Calculated properties

BiMg3Al5Te9 [P1], Br on Te's site
functional: the study of a defect in HSE06 (with r2SCAN+rVV10's lattice and size correction)
HSE06 acceptor ionisation energy of the defect, measured from the top of the valence band: 1.86 eV
deepest defect level from the nearest band edge (HSE06): 0.77 eV
Br donor level below the conduction band minimum (HSE06): 0.77 eV

monoclinic Sc₃BiS₆ [P2₁/m], Br incorporated on the S sublattice (Br_{S})
functional: the study of a defect in HSE06 (with r2SCAN's lattice and size correction)
HSE06 acceptor ionisation energy of the defect, measured from the top of the valence band: 1.92 eV
deepest defect level from the nearest band edge (HSE06): 0.49 eV
Br donor level below the conduction band minimum (HSE06): 0.49 eV

monoclinic HgCu₂SiTe₃Se [Cm], interstitial H (Hᵢ)
functional: the study of a defect in HSE06 (with r2SCAN+rVV10's lattice and size correction)
HSE06 acceptor ionisation energy of the defect, measured from the top of the valence band: 0.50 eV
HSE06 formation energy of H_i⁺ at the VBM (H₂ gas reference): 1.27 eV

In2GeSe4 [C2/m], V on In's site
functional: the study of a defect in HSE06 (with r2SCAN+rVV10's lattice and size correction)
HSE06 acceptor ionisation energy of the defect, measured from the top of the valence band: 0.06 eV
deepest defect level from the nearest band edge (HSE06): 0.06 eV

monoclinic Pb₂GeSe₄O₁₂ [P2₁/c], F incorporated on the O sublattice (F_{O})
functional: the study of a defect in HSE06 (on r2SCAN's structures)
HSE06 acceptor ionisation energy of the defect, measured from the top of the valence band: 3.03 eV
deepest defect level from the nearest band edge (HSE06): 1.82 eV
HSE06 dopant donor ionization energy E_C − E_D: 1.82 eV